Computed values

crystal, symmetry, method, result
monoclinic Ba2 Fe1 O5 Sc1, "P2_1/m, no. 11", r2SCAN+U, max. phonon frequency 744 1/cm; maximum longitudinal phonon frequency at the Gamma point 735 1/cm; first moment of the normalized phonon density of states 285 1/cm; equivalent Debye temperature for the first phonon frequency moment 546 K; largest phonon band gap 75 1/cm; E_ZPE 52.9 meV atom⁻¹
orthorhombic Hg1 Se4 Zn3, "Pmn2_1, no. 31", r2SCAN+rVV10, max. phonon frequency 244 1/cm; maximum longitudinal phonon frequency at the Gamma point 244 1/cm; first moment of the normalized phonon density of states 142 1/cm; equivalent Debye temperature for the first phonon frequency moment 272 K; largest phonon band gap 0 1/cm; E_ZPE 26.4 meV atom⁻¹
tetragonal Al8 Fe4 Sc1, "I4/mmm, no. 139", r²SCAN, max. phonon frequency 442 1/cm; first moment of the normalized phonon density of states 257 1/cm; equivalent Debye temperature for the first phonon frequency moment 494 K; largest phonon band gap 0 1/cm; E_ZPE 47.9 meV atom⁻¹; gravimetric heat capacity at constant volume (298 K) 0.585 J/g·K
tetragonal Mo1 Nd2 O6, "I4_1/acd, no. 142", r²SCAN, max. phonon frequency 917 1/cm; first moment of the normalized phonon density of states 346 1/cm; equivalent Debye temperature for the first phonon frequency moment 664 K; largest phonon band gap 180 1/cm; E_ZPE 64.4 meV atom⁻¹; gravimetric heat capacity at constant volume (298 K) 0.362 J/g·K
rhombohedral RbBiF6 (rubidium hexafluorobismuthate), "R-3, no. 148", r²SCAN, max. phonon frequency 582 1/cm; maximum longitudinal phonon frequency at the Gamma point 582 1/cm; first moment of the normalized phonon density of states 234 1/cm; equivalent Debye temperature for the first phonon frequency moment 449 K; largest phonon band gap 256 1/cm; E_ZPE 43.5 meV atom⁻¹
triclinic Cs1 Se3 Sn1, "P-1, no. 2", r2SCAN+rVV10, max. phonon frequency 258 1/cm; maximum longitudinal phonon frequency at the Gamma point 258 1/cm; first moment of the normalized phonon density of states 115 1/cm; equivalent Debye temperature for the first phonon frequency moment 221 K; largest phonon band gap 20 1/cm; E_ZPE 21.4 meV atom⁻¹
rhombohedral Cr1 O3 V1, "R3c, no. 161", r2SCAN+U, max. phonon frequency 689 1/cm; maximum longitudinal phonon frequency at the Gamma point 676 1/cm; first moment of the normalized phonon density of states 402 1/cm; equivalent Debye temperature for the first phonon frequency moment 771 K; largest phonon band gap 0 1/cm; E_ZPE 74.8 meV atom⁻¹
La(BF4)3, P63/m, r²SCAN, max. phonon frequency 1331 1/cm; first moment of the normalized phonon density of states 438 1/cm; equivalent Debye temperature for the first phonon frequency moment 840 K; largest phonon band gap 217 1/cm; E_ZPE 81.4 meV atom⁻¹; gravimetric heat capacity at constant volume (298 K) 0.692 J/g·K